DFT results

Compound, Space group, Functional, Result
Nb2CoCu, I4/mmm, r2SCAN+rVV10, volume of the unit cell (Z = 4) 228.3 Å³
SnGe8Si3, P3m1, HSE06, volume of the unit cell 277.0 Å³; number of formula units Z 1